First-principles data

Pt3Al2 (I4/mmm, no. 139) | r2SCAN | spectral width of the hyperbolic regime: 0.00 eV | interband ε_2 averaged over 800–2500 nm: 17
Cu3GeS4 (Pmn2_1, no. 31) | r2SCAN | spectral width of the hyperbolic regime: 0.01 eV | interband ε_2 averaged over 800–2500 nm: 6.7
Cu4AuZn3 (Pmma, no. 51) | r2SCAN | spectral width of the hyperbolic regime: 0.00 eV | interband ε_2 averaged over 800–2500 nm: 32
Zr4PdAg (Cmmm, no. 65) | r2SCAN | spectral width of the hyperbolic regime: 0.00 eV | interband ε_2 averaged over 800–2500 nm: 38
BaIn3Sn (Imm2, no. 44) | r2SCAN | spectral width of the hyperbolic regime: 0.18 eV | interband ε_2 averaged over 800–2500 nm: 29
Mg3InGa7 (Cmcm, no. 63) | r2SCAN | spectral width of the hyperbolic regime: 0.00 eV | interband ε_2 averaged over 800–2500 nm: 87
Hf2ZrIrN (Cmcm, no. 63) | r2SCAN | spectral width of the hyperbolic regime: 0.00 eV | interband ε_2 averaged over 800–2500 nm: 33
Y2Au2Zn3 (C2/m, no. 12) | r2SCAN | spectral width of the hyperbolic regime: 0.00 eV | interband ε_2 averaged over 800–2500 nm: 49
Ca2Rh3PdSb4 (P-4m2, no. 115) | r2SCAN | spectral width of the hyperbolic regime: 0.00 eV | interband ε_2 averaged over 800–2500 nm: 34
MgZn3Al (P2_1/m, no. 11) | r2SCAN | spectral width of the hyperbolic regime: 0.00 eV | interband ε_2 averaged over 800–2500 nm: 69
MgPdGa2 (Cmcm, no. 63) | r2SCAN | spectral width of the hyperbolic regime: 0.00 eV | interband ε_2 averaged over 800–2500 nm: 38
Y2Co2In (Immm, no. 71) | r2SCAN | spectral width of the hyperbolic regime: 0.00 eV | interband ε_2 averaged over 800–2500 nm: 36